Calculated properties

Q: What does r²SCAN give for Y6C2TeSe3 (space group C2/m)?
A: The occupation n_4d per Y atom is 2.0, the occupation n_2p per C atom is 3.4, the normalized first moment of the occupied C 2p projected density of states about EF is -2.13 eV, the occupation n_5s per Te atom is 1.6, the normalized first moment of the occupied Te 5s projected density of states about EF is -12.68 eV and the occupation n_5p per Te atom is 4.5.

Q: What does r²SCAN give for HfZrMoPd (space group F-43m)?
A: The occupation n_5d per Hf atom is 2.9, the normalized first moment of the occupied Hf 5d projected density of states about EF is -2.12 eV, the occupation n_4d per Zr atom is 2.9, the normalized first moment of the occupied Zr 4d projected density of states about EF is -2.14 eV, the occupation n_4d per Mo atom is 5.6 and the normalized first moment of the occupied Mo 4d projected density of states about EF is -1.40 eV.

Task: estimate the r²SCAN result for LuFeC2 (space group Amm2).
Answer: occupation n_5d per Lu atom 2.1, normalized first moment of the occupied Lu 5d projected density of states about EF -4.33 eV, occupation n_4f per Lu atom 14, normalized first moment of the occupied Lu 4f projected density of states about EF -4.88 eV, occupation n_3d per Fe atom 6.7 and normalized first moment of the occupied Fe 3d projected density of states about EF -2.73 eV

Task: estimate the r²SCAN result for ZnPt2O6 (space group P-31m).
Answer: occupation n_3d per Zn atom 9.9, normalized first moment of the occupied Zn 3d projected density of states about EF -4.93 eV, occupation n_5d per Pt atom 7.4, normalized first moment of the occupied Pt 5d projected density of states about EF -4.47 eV, occupation n_2p per O atom 4.8 and normalized first moment of the occupied O 2p projected density of states about EF -3.82 eV

Task: estimate the r²SCAN result for Rb2KIrH6 (space group Fm-3m).
Answer: occupation n_1s per H atom 1.3 and occupied H 1s band centre relative to the VBM -2.29 eV

Q: What does r²SCAN give for Zr2FeGe (space group P21/m)?
A: The occupation n_4p per Ge atom is 3.2 and the normalized first moment of the occupied Ge 4p projected density of states about EF is -3.01 eV.

Q: What does r2SCAN+U give for Ag4FeF8 (space group C2/m)?
A: The occupation n_4d per Ag atom is 9.8, the normalized first moment of the occupied Ag 4d projected density of states about EF is -1.73 eV, the occupation n_3d per Fe atom is 5.5, the normalized first moment of the occupied Fe 3d projected density of states about EF is -7.02 eV, the occupation n_2p per F atom is 5.7 and the normalized first moment of the occupied F 2p projected density of states about EF is -4.17 eV.

Q: What does r2SCAN+U+rVV10 give for TiGeO3 (space group R-3)?
A: The occupation n_2p per O atom is 4.9 and the occupied O 2p band centre relative to the VBM is -4.44 eV.